DFT results

r²SCAN+rVV10 gives non-crystalline arsenic-tellurium (31 at.% As and 69 at.% Te) (remark: a learned potential made the glass) a S_vib at T = 300 K of 5.82 k_B per atom and a ZPVE of 19.3 meV/atom. r²SCAN, harmonic, at constant volume predicts that ZrTa2 in I4/mmm, #139 has a molar heat capacity at constant volume at 298 K (harmonic, r²SCAN) of 72.9 J/(mol K). r²SCAN gives VPd12Bi3 in P4/mmm an energy above hull (E_hull) of 21 meV/atom, a cohesive energy of 4.02 eV/atom, a density of states at the Fermi energy of 0.52 per eV per atom, a bare electronic specific heat coefficient γ of 19.7 mJ/(mol K²), a calculated density of 12.22 g/cm³ and a ΔEf with SOC of -0.187 eV/atom. r²SCAN gives K2ReH9 in P-62m, #189 a S_vib at 50 K of 29 J/(mol K), a S_vib at 100 K of 70 J/(mol K), a S_vib at 200 K of 130 J/(mol K), a S_vib at 298 K of 176 J/(mol K), a S_vib at 600 K of 293 J/(mol K) and a S_vib at 1000 K of 408 J/(mol K).